Calculated properties

According to r2SCAN+rVV10, I213 Hg3S2Cl2(100) on P-4m2 CdZnTe2(001) [zincblende (100)] has an ideal work of separation (W_sep) of 0.80 J m⁻², a shortest film–substrate distance of 2.37 Å and an interface dipole (ID) of 0.36 eV.